| Crystal | Symmetry | System | Method | Remark | Result |
|---|---|---|---|---|---|
| Ba3Ga2Ge2 | Immm | - | hybrid DFT (HSE06) | - | density of states within about 0.2 eV of the Fermi level 0.282 states/eV per atom; shear modulus (Hill average) 24.81 GPa; Young's modulus (Hill average) 60.40 GPa; Poisson's ratio (Hill average) 0.217; longitudinal speed of sound in a polycrystal 3.612 km/s; transverse speed of sound in a polycrystal 2.171 km/s |
| ordered CaSn0.5Ge0.5 | Amm2 | - | DFT (r2SCAN) | metallic, and in good metals electrons carry most of the heat | bulk over shear modulus 1.47; longitudinal sound speed 4.64 km/s; transverse sound speed 2.77 km/s; mean sound speed 3.07 km/s; Debye temperature 302 K; minimum lattice thermal conductivity 0.62 W/(m K) |
| SrLaFe2O6 | Fm-3m | - | M06-SX | - | computed band gap 0.00 eV |
| HfNiCu2 | Pmmn | - | DFT (r2SCAN) | - | bulk modulus 165 GPa |
| KBa4Sb3O | I4/mcm | single Ba ↔ K site swap, charge: 0 | r2SCAN+rVV10 | - | energy to exchange two nearby atoms 0.51 eV |
| Hf4AgN2 | Cmcm | - | DFT (r2SCAN) | - | interband ε2 (3 eV) 11; interband ε2 (5 eV) 7.0 |
| GeSb (germanium antimonide) | C2/m | - | r2SCAN+rVV10 | - | mean Bader charge (Ge) -0.07 e; mean Bader charge (Sb) 0.07 e |
| BaSrMgSbP | Cmc2_1 | T/K = 600 | r2SCAN+rVV10 | - | lattice thermal conductivity (a) 2.1 W/(m K); lattice thermal conductivity (b) 0.94 W/(m K); lattice thermal conductivity (c) 1.2 W/(m K) |
| Cu2Se3O6 | P-1 | - | r2SCAN+rVV10 | - | bulk over shear modulus 2.17; longitudinal sound speed 3.10 km/s; transverse sound speed 1.65 km/s; mean sound speed 1.85 km/s; Debye temperature 222 K; minimum lattice thermal conductivity 0.58 W/(m K) |
| Ti3GeN2 | P6_3/mmc | - | DFT (r2SCAN) | - | formation energy -1.50 eV/atom |
| Ba2CdPuO6 | P21/c | - | r2SCAN+U | - | sizes of spin moments (with spin-orbit coupling, Pu) 1.94 μB |
| VCoRhGe | I-4m2 | - | DFT (r2SCAN) | - | interband ε2 (3 eV) 25; interband ε2 (5 eV) 10 |